Compound; Space group; System; Method; Result; lab value
L12 ZrIr3; No. 221; +3% equibiaxial strain in (001), other strain components zero; DFT (PBEsol); "ab-plane electron-phonon resistivity at room temperature 13.53 uOhm cm; c-axis ρe-ph at room temperature 12.59 uOhm cm; λ 0.419; electron MFP at room temperature 7.995 nm"; -
Li4MgP2; No. 25; -; DFT (r2SCAN); computed energy band gap 1.75 eV; -
rock-salt RbBr; Fm-3m; -; PET-OMAD-S (machine-learned potential); "G_VRH 6.79 GPa; isotropic Young's modulus in the Voigt–Reuss–Hill (VRH) scheme 17.24 GPa; C11 31.12 GPa; C12 3.10 GPa; C44 3.99 GPa; highest zone-center phonon frequency of the computed cell 85.78 cm⁻¹"; shear modulus = 6.35 GPa (rock salt, single crystal, 300 K, Hill average of measured single-crystal constants, ultrasonic pulse), Young's modulus = 17 GPa (polycrystal, 298 K), C11 = 31.52 GPa (cubic, single crystal, 300 K), C12 = 4.95 GPa (NaCl structure, single crystal, 298 K, adiabatic, ultrasonic), C44 = 3.86 GPa (single crystal, 220 K)
La6Si4I5; No. 38; -; r2SCAN+rVV10; volume per atom 33.5 Å3/atom; -
LuInTe; No. 129; -; r2SCAN+rVV10, from the optical spectrum; Drude plasma frequency 4.90 eV; -
CdI2-type SnSe2; -; 2D sheet, 4 layers thick; r2SCAN+rVV10; cleavage energy Ecl 0.28 J/m²; -
Ba2AuBi4; No. 38; -; DFT (PBE); volume per atom 35.1 Å3/atom; -
PtTl2Se; I4/mcm; -; r2SCAN+rVV10; volume per atom 25.3 Å3/atom; -
Na2SiN2; No. 60; -; DFT (r2SCAN); magnetization M 0.00 μB per atom; -
half-Heusler HfPtGe; -; -1% equibiaxial strain in (110); DFT (PBEsol); bulk modulus K 173 GPa; -
rock-salt LiF; -; -; PET-OMAD-S (machine-learned potential); bulk modulus K 86 GPa; bulk modulus = 67.1 GPa (rocksalt, 293 K)
rhombohedral Al4C3; R-3m; +1.5% uniaxial strain along [0001]; PET-OMat-S (machine-learned potential); "mean phonon thermal conductivity κph at a temperature of 300 K 21.93 W/(m K); lattice contribution to the thermal conductivity normal to the c axis at room temperature 23.11 W/(m K); lattice thermal conductivity κL along c at room temperature 19.57 W/(m K); average lattice thermal conductivity of the isotopically pure crystal at room temperature 21.99 W/(m K)"; -